Computed values

Formula	Space group	Case	Theory	Result
ZnRh2CoSc4	No. 166	-	r2SCAN	total magnetic moment per atom 0.0 Bohr magnetons per atom
AlZnCa	No. 62	-	r2SCAN	11 component of the elastic stiffness tensor in Voigt notation 103 GPa; 12 component of the elastic stiffness tensor in Voigt notation 21.0 GPa; 13 component of the elastic stiffness tensor in Voigt notation 29.4 GPa; 22 component of the elastic stiffness tensor in Voigt notation 101 GPa; 23 component of the elastic stiffness tensor in Voigt notation 43.4 GPa; 33 component of the elastic stiffness tensor in Voigt notation 82.9 GPa
Li2HfO3	C2/c	Hf vacancy	HSE06	trap level Et − Ev (+3/+4) 0.48 eV; trap depth Ec − Et (+3/+4) 5.54 eV; trap level Et − Ev (−1/0) 1.77 eV; trap depth Ec − Et (−1/0) 4.25 eV; trap level Et − Ev (−4/−1) 1.80 eV; trap depth Ec − Et (−4/−1) 4.22 eV
Sr2B2O5	No. 14	hole carriers	HSE06+SOC	peak thermoelectric power factor per relaxation time at room temperature 9.0 ×10¹⁰ W/(m K² s); peak thermoelectric power factor per relaxation time at 600 K 9.1 ×10¹⁰ W/(m K² s)